Calculated properties

Within r2SCAN+rVV10, monoclinic CsCu2TcCl8 (C2/m) is found to have a unit-cell volume of 633.4 Å³ and a number of formula units Z of 2. Within DFT-PBEsol, monoclinic Zn2HgAsI3 (Pm) is found to have a volume of the conventional unit cell of 234.1 Å³ and a number of atoms in the cell of 7. CaLaGa2Si2 (P-3m1) was studied in DFT-PBEsol, where its unit-cell volume equals 128.1 Å³, its number of formula units Z equals 1 and its volume per atom equals 21.35 Å³. Within DFT-r2SCAN, monoclinic Sr2IrCd (Cm) is found to have a unit cell volume (8 atoms) of 286.4 Å³. orthorhombic LaIr (Pnma) was studied in DFT-r2SCAN, where its volume of the conventional unit cell (8 atoms) equals 192.1 Å³. monoclinic Sr2AgZn (Pm) was studied in BEEF-vdW, where its cell volume V (Z = 1) equals 132.2 Å³. Within DFT-r2SCAN, tetragonal Pd5InAs (P4/mmm) is found to have a cell volume V (7 atoms) of 113.8 Å³ and a volume per atom of 16.26 Å³. Within DFT-r2SCAN, monoclinic Mn9Co8CdAl18 (C2/m) is found to have a cell volume of 929.5 Å³ and a number of atoms in the cell of 72. tetragonal Mn2Pt10AsP (I4/mmm) was studied in SevenNet-l3i5 (machine-learned potential), where its unit cell volume equals 440.1 Å³ and its number of formula units Z equals 2. orthorhombic Pd5Ag2Cu2Sn3 (Imm2) was studied in DFT-r2SCAN, where its cell volume V equals 391.2 Å³, its number of atoms in the cell equals 24 and its volume per atom equals 16.30 Å³. Within DFT-r2SCAN, orthorhombic Sc4SiS2 (Cmc21) is found to have a volume of the unit cell (28 atoms) of 542.1 Å³. rhombohedral Co2PtCu4 (R3m) was studied in DFT-PBEsol, where its unit cell volume (hexagonal axes, Z = 3) equals 249.0 Å³. YScTe (P4/nmm) was studied in DFT (LDA), where its unit-cell volume equals 139.7 Å³ and its number of atoms in the cell equals 6. Within DFT-HSE06, tetragonal Ti5MoSb2 (P-4m2) is found to have a unit cell volume (Z = 1) of 136.4 Å³. Within DFT (LDA), Sn2GeSi (R3m) is found to have a unit cell volume (hexagonal axes) of 329.1 Å³ and a number of formula units Z of 3. tetragonal Mg4HfAg5 (P4/mmm) was studied in DFT-r2SCAN, where its volume of the unit cell (10 atoms) equals 182.6 Å³. Within DFT-HSE06, MgAl2SiN4 (Pmn21) is found to have a unit cell volume (Z = 2) of 167.5 Å³. ScNbO4 (Cmmm) was studied in DFT-PBE, where its unit-cell volume (12 atoms) equals 145.3 Å³. tetragonal HfVO4 (I-4m2) was studied in PET-OMat-S (machine-learned potential), where its volume of the unit cell equals 153.8 Å³ and its number of formula units Z equals 2. rhombohedral BiSbSe2Te (R3m) was studied in PBE+D3(BJ), where its cell volume (hexagonal axes, Z = 3) equals 433.3 Å³. Within r2SCAN+rVV10, orthorhombic CaNiIn4 (Cmcm) is found to have a conventional cell volume of 527.8 Å³, a number of atoms in the cell of 24 and a volume per atom of 21.99 Å³. rhombohedral Rb2ZrCl6 (rubidium hexachlorozirconate) (R-3) was studied in DFT-r2SCAN, where its volume of the conventional unit cell (hexagonal axes) equals 799.9 Å³, its number of formula units Z equals 3 and its volume per atom equals 29.62 Å³. rocksalt indium phosphide (Fm-3m) was studied in PET-OMAD-S (machine-learned potential), where its unit-cell volume (Z = 4) equals 162.9 Å³ and its volume per atom equals 20.36 Å³. Within r2SCAN+rVV10, tetragonal Zn2SeS (P-4m2) is found to have a conventional cell volume (4 atoms) of 83.36 Å³ and a volume per atom of 20.84 Å³. orthorhombic CoNiGe2 (Pmn21) was studied in DFT-r2SCAN, where its unit cell volume equals 104.5 Å³ and its number of atoms in the cell equals 8. Within rev-vdW-DF2, monoclinic indium monoselenide (C2/m) is found to have a conventional cell volume (Z = 4) of 214.8 Å³. Within r2SCAN+rVV10, triclinic C16H13Cl2P (P-1) is found to have a unit cell volume (64 atoms) of 703.4 Å³. hexagonal graphite (carbon) was studied in optB88-vdW, where its conventional cell volume (4 atoms) equals 35.20 Å³ and its volume per atom equals 8.799 Å³. Within AM05+U, monoclinic K4AuCuAs2 (C2/m) is found to have a unit-cell volume of 456.3 Å³ and a number of formula units Z of 2. monoclinic Mo3ReS8 (Pm) was studied in PBE+D3(BJ), where its volume of the conventional unit cell equals 204.0 Å³, its number of atoms in the cell equals 12 and its volume per atom equals 17.00 Å³. trigonal Na3MoCl6 (sodium hexachloromolybdate(III)) (P-31c) was studied in r2SCAN+rVV10, where its unit-cell volume (Z = 2) equals 484.6 Å³. orthorhombic GeTe (germanium telluride) (Ibam) was studied in rVV10, where its unit cell volume equals 596.3 Å³, its number of atoms in the cell equals 16 and its volume per atom equals 37.27 Å³.